DFT results

* RhIn3Li4O8 (R-3m): r²SCAN shortest Rh–O bond length 2.10 Å, shortest In–O bond length 2.17 Å, shortest Li–O bond length 2.20 Å
* Pd2Sr3RaO4F4 (P4mm): r²SCAN shortest Pd–O bond length 2.04 Å, shortest Sr–F bond length 2.48 Å, shortest Ra–F bond length 2.69 Å
* Mn3NiO8 (R-3m): r2SCAN+U shortest Ni–O bond length 1.87 Å, shortest Mn–O bond length 1.90 Å
* rhombohedral samarium oxyfluoride: r²SCAN shortest Sm–O bond length 2.33 Å, shortest Sm–F bond length 2.48 Å